First-principles data

* Ag (100) on top of Li3NbO4 (100): r2SCAN+rVV10 minimum atom–atom distance between film and substrate 2.52 Å, interfacial dipole energy 1.18 eV
* Y2C3 (100) on top of SnO (001): r2SCAN+rVV10 minimum atom–atom distance between film and substrate 3.11 Å, interfacial dipole energy -0.95 eV
* RuAl (111) on top of CaZn2P2 (0001): r2SCAN+rVV10 minimum atom–atom distance between film and substrate 2.45 Å, interfacial dipole energy 0.25 eV
* Pd3S (001) on top of tetragonal HfO2 (100): r2SCAN+rVV10 minimum atom–atom distance between film and substrate 2.13 Å